First-principles data

Q: What does DFT (PBEsol) give for Cs2LiMoF6 (space group Fm-3m)?
A: The cell volume (40 atoms) is 632.6 Å³.

Task: estimate the DFT-LDA result for Nb$_5$C$_2$ (space group C2/c, no. 15).
Answer: cell volume (Z = 4) 397.3 Å³ and volume per atom 14.19 Å³

Task: estimate the MS2 result for hexagonal close-packed lutecium.
Answer: cell volume (2 atoms) 55.22 Å³ and volume per atom 27.61 Å³

Q: What does DFT (r2SCAN) give for Ta$_3$Fe$_2$OsSb$_3$ (space group I$\bar{4}$m2, no. 119)?
A: The cell volume is 326.5 Å³, the number of formula units Z is 2 and the volume per atom is 18.14 Å³.

Q: What does PET-MAD-S 1.6 (machine-learned potential) give for TiSiO4 (space group I-4m2)?
A: The cell volume (Z = 2) is 119.7 Å³.

Q: What does r2SCAN+rVV10 give for chalcopyrite magnesium silicon diphosphide?
A: The cell volume is 330.7 Å³ and the number of formula units Z is 4.

Task: estimate the DFT (PBE) result for TaRu$_2$Al (space group P4/mmm, no. 123).
Answer: cell volume (Z = 1) 59.21 Å³

Task: estimate the r2SCAN+rVV10 result for PdSi$_5$P$_4$ (space group I$\bar{4}$, no. 82).
Answer: cell volume (20 atoms) 370.0 Å³

Q: What does r2SCAN+rVV10 give for C15H16O5 (space group P-1)?
A: The cell volume is 619.2 Å³ and the number of formula units Z is 2.

Q: What does PET-OMat-S (machine-learned potential) give for HgMgSe2 (space group R3m)?
A: The cell volume (hexagonal axes) is 345.6 Å³, the number of formula units Z is 3 and the volume per atom is 28.80 Å³.

Q: What does DFT (PBEsol) give for Sc2AlN3 (space group Cmc21)?
A: The cell volume (Z = 4) is 290.9 Å³ and the volume per atom is 12.12 Å³.

Task: estimate the DFT (r2SCAN) result for Fe3Al (space group Fm-3m).
Answer: cell volume (Z = 4) 193.6 Å³ and volume per atom 12.10 Å³

Task: estimate the DFT (r2SCAN) result for Ba2O (space group P-3m1).
Answer: cell volume (3 atoms) 98.40 Å³

Q: What does hybrid DFT (HSE06) give for LiCuSe (space group F-43m)?
A: The cell volume is 200.0 Å³, the number of formula units Z is 4 and the volume per atom is 16.67 Å³.

Task: estimate the DFT (PBEsol) result for Ruddlesden–Popper Sr$_3$Ti$_2$O$_7$.
Answer: cell volume (24 atoms) 306.5 Å³ and volume per atom 12.77 Å³

Task: estimate the DFT (r2SCAN) result for LiMgAlO$_3$ (space group Imm2, no. 44).
Answer: cell volume (Z = 2) 99.48 Å³ and volume per atom 8.290 Å³

Q: What does DFT (PBEsol) give for Fe$_3$Ni$_2$Pd$_3$ (space group Cmmm, no. 65)?
A: The cell volume (Z = 2) is 199.6 Å³.

Task: estimate the PET-OMAD-S (machine-learned potential) result for Y$_2$SiSe (space group P4/mmm, no. 123).
Answer: cell volume (Z = 1) 94.19 Å³ and volume per atom 23.55 Å³

Q: What does MACE-MPA-0 (machine-learned potential) give for Zr$_8$Rh (space group I4/mmm, no. 139)?
A: The cell volume is 394.9 Å³, the number of formula units Z is 2 and the volume per atom is 21.94 Å³.

Q: What does OFR2 give for CsKH$_2$Br$_4$ (space group I422, no. 97)?
A: The cell volume is 482.5 Å³ and the number of formula units Z is 2.

Task: estimate the PBE+U result for Li$_2$WO$_3$(TeO$_3$) (space group P2$_1$/c, no. 14).
Answer: cell volume 508.4 Å³ and number of formula units Z 4

Q: What does r2SCAN+U give for MgCo2Mn2O8 (space group Imm2)?
A: The cell volume is 264.7 Å³ and the number of formula units Z is 2.

Q: What does DFT (PBEsol) give for WCrMo (space group Fmm2)?
A: The cell volume (12 atoms) is 169.6 Å³.

Task: estimate the DFT (PBEsol) result for TaPt$_8$ (space group I4/mmm, no. 139).
Answer: cell volume (18 atoms) 273.0 Å³

Task: estimate the r2SCAN+rVV10 result for BiSn$_4$AsTe$_4$ (space group R$\bar{3}$m, no. 166).
Answer: cell volume (hexagonal axes, Z = 3) 919.8 Å³

Task: estimate the DFT (r2SCAN) result for LaNiSn (space group Pnma).
Answer: cell volume 269.2 Å³ and number of formula units Z 4

Task: estimate the SevenNet-l3i5 (machine-learned potential) result for ordered AlAs$_{0.5}$P$_{0.5}$ (space group R3m, no. 160).
Answer: cell volume (hexagonal axes, 12 atoms) 264.1 Å³ and volume per atom 22.01 Å³

Q: What does DFT (r2SCAN) give for Ni$_3$AgSb$_8$ (space group R$\bar{3}$, no. 148)?
A: The cell volume (hexagonal axes) is 782.6 Å³ and the number of atoms in the cell is 36.

Task: estimate the DFT (PBE) result for L12 Ni3Pt (space group Pm-3m).
Answer: cell volume 48.80 Å³ and number of formula units Z 1

Task: estimate the hybrid DFT (HSE06) result for In$_3$Al$_5$O$_{12}$ (space group Ia$\bar{3}$d, no. 230).
Answer: cell volume 1653 Å³ and number of formula units Z 8

Task: estimate the hybrid DFT (HSE06) result for Mg3TeSe2 (space group Immm).
Answer: cell volume (12 atoms) 266.6 Å³

Q: What does MACE-MPA-0 (machine-learned potential) give for NiPd$_4$Bi (space group C2/m, no. 12)?
A: The cell volume (Z = 2) is 193.6 Å³ and the volume per atom is 16.13 Å³.